Computed values

| Formula | Symmetry | Case | Functional | Lattice thermal conductivity (κxx + κyy + κzz)/3 at 300 K [W/(m·K)] | Lattice thermal conductivity perpendicular to the c axis at 300 K [W/(m·K)] | Lattice thermal conductivity parallel to c (300 K) [W/(m·K)] | Orientation-averaged phonon thermal conductivity at 300 K for isotopically pure material [W/(m·K)] | expt. |
|---|---|---|---|---|---|---|---|---|
| zinc-blende BP | F-43m | -2.4% biaxial strain in the (001) plane | PBEsol | 625.5 | 623.5 | 629.4 | 715.1 | unstrained BP (cubic, F-43m): thermal conductivity = 500 W/(m K) (298 K); unstrained BP (zincblende, F-43m): thermal conductivity = 4.6 W/(cm K) |